First-principles data

Task: estimate the r²SCAN result for Pd2Zn3 (space group R-3m).
Answer: E_hull 39 meV/atom, cohesive energy per atom 2.99 eV/atom, electronic DOS g(EF) 0.18 per eV per atom, bare Sommerfeld coefficient 2.10 mJ/(mol K²) and mass density 9.67 g/cm³

Task: estimate the r²SCAN result for Ni3CrSe2S2 (space group Cmm2).
Answer: E_hull 83 meV/atom, cohesive energy per atom 4.04 eV/atom, electronic DOS g(EF) 0.72 per eV per atom, bare Sommerfeld coefficient 13.52 mJ/(mol K²) and mass density 5.07 g/cm³

Task: estimate the r²SCAN result for ZnTi3N2 (space group P63/mmc).
Answer: E_hull 43 meV/atom, cohesive energy per atom 5.59 eV/atom, electronic DOS g(EF) 0.38 per eV per atom, bare Sommerfeld coefficient 5.40 mJ/(mol K²) and mass density 5.53 g/cm³

Task: estimate the r²SCAN result for LiTi3N4 (space group Cmmm).
Answer: E_hull 17 meV/atom, cohesive energy per atom 6.07 eV/atom, electronic DOS g(EF) 0.18 per eV per atom, bare Sommerfeld coefficient 3.36 mJ/(mol K²) and mass density 4.63 g/cm³

Q: What does r²SCAN give for ScZrSn (space group P4/nmm)?
A: The E_hull is 1 meV/atom, the cohesive energy per atom is 4.95 eV/atom, the electronic DOS g(EF) is 0.54 per eV per atom, the bare Sommerfeld coefficient is 3.81 mJ/(mol K²), the mass density is 5.93 g/cm³ and the energy of formation including the spin-orbit interaction is -0.627 eV/atom.

Task: estimate the r²SCAN result for MnAu5Zn (space group P4/mmm).
Answer: E_hull 48 meV/atom, cohesive energy per atom 3.28 eV/atom, electronic DOS g(EF) 0.30 per eV per atom, bare Sommerfeld coefficient 4.97 mJ/(mol K²), mass density 14.92 g/cm³ and energy of formation including the spin-orbit interaction -0.171 eV/atom

Q: What does r²SCAN give for La2GaSi3 (space group Pmm2)?
A: The E_hull is 27 meV/atom, the cohesive energy per atom is 4.85 eV/atom, the electronic DOS g(EF) is 0.55 per eV per atom, the bare Sommerfeld coefficient is 7.74 mJ/(mol K²) and the mass density is 5.41 g/cm³.

Task: estimate the r²SCAN result for SrMgPt2Zn (space group I-4m2).
Answer: E_hull 21 meV/atom, cohesive energy per atom 4.08 eV/atom, electronic DOS g(EF) 0.35 per eV per atom, bare Sommerfeld coefficient 4.15 mJ/(mol K²), mass density 9.20 g/cm³ and energy of formation including the spin-orbit interaction -0.772 eV/atom

Task: estimate the r2SCAN+U result for Pu2ClF4 (space group R-3m).
Answer: E_hull 0.0 meV/atom, electronic DOS g(EF) 1.05 per eV per atom, bare Sommerfeld coefficient 17.29 mJ/(mol K²), mass density 8.59 g/cm³ and electronic density of states N(EF) with SO coupling 1.19 per eV per atom

Task: estimate the r2SCAN+rVV10 result for Rb2ScPaSe4 (space group P2/m).
Answer: E_hull 32 meV/atom, cohesive energy per atom 4.63 eV/atom, electronic DOS g(EF) 0.38 per eV per atom, bare Sommerfeld coefficient 7.12 mJ/(mol K²), mass density 5.47 g/cm³ and energy of formation including the spin-orbit interaction -1.686 eV/atom

Task: estimate the r²SCAN result for Sc5RhPt4 (space group P4/mmm).
Answer: E_hull 16 meV/atom, cohesive energy per atom 6.08 eV/atom, electronic DOS g(EF) 0.49 per eV per atom, bare Sommerfeld coefficient 11.6 mJ/(mol K²), mass density 10.52 g/cm³ and energy of formation including the spin-orbit interaction -1.234 eV/atom

Task: estimate the r2SCAN+rVV10 result for Y2SbTe (space group P4/mmm).
Answer: E_hull 6 meV/atom, cohesive energy per atom 5.02 eV/atom, electronic DOS g(EF) 0.35 per eV per atom, bare Sommerfeld coefficient 3.28 mJ/(mol K²), mass density 6.08 g/cm³ and energy of formation including the spin-orbit interaction -1.517 eV/atom

Task: estimate the r2SCAN+rVV10 result for BaCuSb2 (space group P4/nmm).
Answer: E_hull 54 meV/atom, cohesive energy per atom 3.62 eV/atom, electronic DOS g(EF) 0.51 per eV per atom, bare Sommerfeld coefficient 4.84 mJ/(mol K²), mass density 6.46 g/cm³ and energy of formation including the spin-orbit interaction -0.638 eV/atom

Q: What does r²SCAN give for Zr3RhPt2Zn2Al (space group Amm2)?
A: The E_hull is 24 meV/atom, the cohesive energy per atom is 5.40 eV/atom, the electronic DOS g(EF) is 0.57 per eV per atom, the bare Sommerfeld coefficient is 12.24 mJ/(mol K²), the mass density is 9.86 g/cm³ and the energy of formation including the spin-orbit interaction is -0.907 eV/atom.

Task: estimate the r²SCAN result for PdGaAl4 (space group I41/amd).
Answer: E_hull 0.0 meV/atom, cohesive energy per atom 3.92 eV/atom, electronic DOS g(EF) 0.22 per eV per atom, bare Sommerfeld coefficient 3.12 mJ/(mol K²) and mass density 4.48 g/cm³

Q: What does r²SCAN give for Pd7ZnAs2 (space group I4/mmm)?
A: The E_hull is 18 meV/atom, the cohesive energy per atom is 3.99 eV/atom, the electronic DOS g(EF) is 0.35 per eV per atom, the bare Sommerfeld coefficient is 8.3 mJ/(mol K²) and the mass density is 10.08 g/cm³.

Task: estimate the r²SCAN result for SmRhSn (space group P-62m) (remark: 4f levels left out).
Answer: E_hull 0.0 meV/atom, electronic DOS g(EF) 0.80 per eV per atom, bare Sommerfeld coefficient 5.67 mJ/(mol K²), mass density 9.50 g/cm³ and energy of formation including the spin-orbit interaction -0.938 eV/atom

Q: What does r²SCAN give for TiTcRuSb (space group F-43m)?
A: The E_hull is 0.0 meV/atom, the cohesive energy per atom is 5.49 eV/atom, the electronic DOS g(EF) is 0.011 per eV per atom, the bare Sommerfeld coefficient is 0.12 mJ/(mol K²), the mass density is 9.95 g/cm³ and the energy of formation including the spin-orbit interaction is -0.538 eV/atom.

Q: What does r²SCAN give for Ca2PdGa7 (space group P-4m2)?
A: The E_hull is 18 meV/atom, the cohesive energy per atom is 3.33 eV/atom, the electronic DOS g(EF) is 0.29 per eV per atom, the bare Sommerfeld coefficient is 6.8 mJ/(mol K²) and the mass density is 5.80 g/cm³.

Q: What does r²SCAN give for NiRhPt (space group I4mm)?
A: The E_hull is 38 meV/atom, the cohesive energy per atom is 5.31 eV/atom, the electronic DOS g(EF) is 0.96 per eV per atom, the bare Sommerfeld coefficient is 6.78 mJ/(mol K²), the mass density is 14.7 g/cm³ and the energy of formation including the spin-orbit interaction is -0.045 eV/atom.

Task: estimate the r²SCAN result for RuPtGa2 (space group P4/mmm).
Answer: E_hull 29 meV/atom, cohesive energy per atom 4.93 eV/atom, electronic DOS g(EF) 0.25 per eV per atom, bare Sommerfeld coefficient 2.36 mJ/(mol K²), mass density 12.91 g/cm³ and energy of formation including the spin-orbit interaction -0.503 eV/atom

Q: What does r²SCAN give for YSc3Ni2 (space group C2/m)?
A: The E_hull is 100 meV/atom, the cohesive energy per atom is 4.48 eV/atom, the electronic DOS g(EF) is 0.72 per eV per atom, the bare Sommerfeld coefficient is 10.20 mJ/(mol K²) and the mass density is 4.74 g/cm³.

Q: What does r²SCAN give for Zr2PtAl3 (space group R-3m)?
A: The E_hull is 0.0 meV/atom, the cohesive energy per atom is 5.53 eV/atom, the electronic DOS g(EF) is 0.29 per eV per atom, the bare Sommerfeld coefficient is 4.14 mJ/(mol K²), the mass density is 7.36 g/cm³ and the energy of formation including the spin-orbit interaction is -0.884 eV/atom.

Task: estimate the r²SCAN result for Ta5Ge3 (space group I4/mcm).
Answer: E_hull 21 meV/atom, cohesive energy per atom 6.82 eV/atom, electronic DOS g(EF) 0.41 per eV per atom, bare Sommerfeld coefficient 7.76 mJ/(mol K²), mass density 14.15 g/cm³ and energy of formation including the spin-orbit interaction -0.413 eV/atom

Task: estimate the r²SCAN result for TiTaB (space group Cmcm).
Answer: E_hull 73 meV/atom, cohesive energy per atom 6.82 eV/atom, electronic DOS g(EF) 0.91 per eV per atom, bare Sommerfeld coefficient 6.42 mJ/(mol K²), mass density 10.11 g/cm³ and energy of formation including the spin-orbit interaction -0.544 eV/atom

Q: What does r²SCAN give for BaPt2Sn2 (space group P4/nmm)?
A: The E_hull is 11 meV/atom, the cohesive energy per atom is 4.84 eV/atom, the electronic DOS g(EF) is 0.47 per eV per atom, the bare Sommerfeld coefficient is 5.60 mJ/(mol K²), the mass density is 10.46 g/cm³ and the energy of formation including the spin-orbit interaction is -0.826 eV/atom.

Q: What does r²SCAN give for MoNi2Pt (space group Pnma)?
A: The E_hull is 0.0 meV/atom, the cohesive energy per atom is 5.35 eV/atom, the electronic DOS g(EF) is 0.76 per eV per atom, the bare Sommerfeld coefficient is 7.16 mJ/(mol K²), the mass density is 13.22 g/cm³ and the energy of formation including the spin-orbit interaction is -0.191 eV/atom.

Task: estimate the r²SCAN result for Pt2AuIn4 (space group R-3m).
Answer: E_hull 32 meV/atom, cohesive energy per atom 3.98 eV/atom, electronic DOS g(EF) 0.39 per eV per atom, bare Sommerfeld coefficient 6.51 mJ/(mol K²), mass density 11.43 g/cm³ and energy of formation including the spin-orbit interaction -0.486 eV/atom

Task: estimate the r²SCAN result for Y2Si3 (space group Imm2).
Answer: E_hull 88 meV/atom, cohesive energy per atom 5.12 eV/atom, electronic DOS g(EF) 0.26 per eV per atom, bare Sommerfeld coefficient 3.00 mJ/(mol K²) and mass density 4.05 g/cm³

Q: What does r²SCAN give for MgTi5Ga3 (space group P6_3/mcm)?
A: The E_hull is 46 meV/atom, the cohesive energy per atom is 4.14 eV/atom, the electronic DOS g(EF) is 0.74 per eV per atom, the bare Sommerfeld coefficient is 15.66 mJ/(mol K²) and the mass density is 5.38 g/cm³.

Task: estimate the r²SCAN result for Rh2VAl (space group P4/mmm).
Answer: E_hull 23 meV/atom, cohesive energy per atom 5.57 eV/atom, electronic DOS g(EF) 0.45 per eV per atom, bare Sommerfeld coefficient 4.20 mJ/(mol K²) and mass density 8.76 g/cm³

Task: estimate the r²SCAN result for Zr2AuGa2 (space group P4/mbm).
Answer: E_hull 5 meV/atom, cohesive energy per atom 4.79 eV/atom, electronic DOS g(EF) 0.29 per eV per atom, bare Sommerfeld coefficient 3.35 mJ/(mol K²), mass density 9.37 g/cm³ and energy of formation including the spin-orbit interaction -0.711 eV/atom